1. caesium tetrachloromercurate (Cs2HgCl4) (Pnma): rVV10 cell volume V 971.0 Å³, number of formula units Z 4
2. BaZnAuGa2 (Imm2): r2SCAN+SOC unit-cell volume 222.8 Å³, number of formula units Z 2
3. Ba2ZrMnO6 (P4/mmm): PBE (remark: not the ground state) cell volume 135.6 Å³, number of formula units Z 1
4. calcium iridate (CaIrO3) (Cmcm): r2SCAN unit cell volume (20 atoms) 228.8 Å³, volume per atom 11.44 Å³
5. Ir2PtNiSi4 (Pm): PBEsol conventional cell volume (8 atoms) 110.7 Å³
6. KInSnP2 (R3m): r2SCAN cell volume (hexagonal axes, 15 atoms) 428.9 Å³, volume per atom 28.59 Å³
7. LaBi (P4/mmm): PET-OMAD-S (machine-learned potential) unit cell volume (Z = 1) 63.05 Å³
8. LaAuSb2 (P4/nmm): r2SCAN+rVV10 volume of the unit cell (Z = 2) 208.5 Å³
9. fluorite-type PtGa2 (Fm-3m): MACE-MPA-0 (machine-learned potential) conventional cell volume 216.9 Å³, number of formula units Z 4, volume per atom 18.07 Å³
10. CeAgGe (P63mc): r2SCAN unit cell volume (6 atoms) 138.9 Å³
11. elemental tantalum (Ta) (Im-3m): r2SCAN unit cell volume (2 atoms) 36.13 Å³
12. Hf9Ni11 (I4/m): r2SCAN unit-cell volume (40 atoms) 614.4 Å³